First-principles data

We ran DFT (PBE) on ordered LiTa0.5Nb0.5O3 (R3) and found that its cell volume (hexagonal axes, 30 atoms) is 326.8 Å³.
When Tl3Pd2NiY3 (P-6) is calculated with DFT (r2SCAN), the cell volume is 194.2 Å³ and the number of atoms in the cell is 9.
When LuZnGaO4 (R3m) is calculated with hybrid DFT (HSE06), the cell volume (hexagonal axes) is 252.6 Å³ and the number of formula units Z is 3.
We ran DFT (r2SCAN) on Pb2GeSSe2 (Imm2) and found that its cell volume (12 atoms) is 320.4 Å³.
When HfSSe (Cm) is calculated with PET-MAD-S 1.6+D3(BJ) (machine-learned potential), the cell volume is 430.5 Å³ and the number of formula units Z is 6.
We ran PET-OMat-S (machine-learned potential) on Ga2SiS (I-42d) and found that its cell volume is 356.5 Å³ and its number of atoms in the cell is 16.
We ran DFT (PBEsol) on AlGaNAs (P3m1) and found that its cell volume (4 atoms) is 64.13 Å³.
When YTaN2O (Ima2) is calculated with DFT (PBEsol), the cell volume is 244.4 Å³, the number of atoms in the cell is 20 and the volume per atom is 12.22 Å³.